First-principles data

Ti3HfCN3 [P4/mmm] by HSE06 -> lowest optical phonon at the zone centre (negative if imaginary) 206.2 cm⁻¹
Ag<sub>5</sub>Cu<sub>3</sub> [P4/mmm, no. 123], -0.75% uniaxial strain along [110] by PBEsol -> lowest optical phonon at the zone centre (negative if imaginary) 51.31 cm⁻¹
CH<sub>4</sub> [I-43m, no. 217], at 1.5 GPa by rVV10 (remark: doubtful: the pseudopotential, basis or grid may have caused an error) -> lowest optical phonon at the zone centre (negative if imaginary) 224.3 cm⁻¹
SrCu<sub>5</sub> [F-43m, no. 216] by optB88-vdW -> lowest optical phonon at the zone centre (negative if imaginary) 60.78 cm⁻¹